Sn/AlGaN2(0001) Schottky junction; r2SCAN; interface energy 1.29 J/m²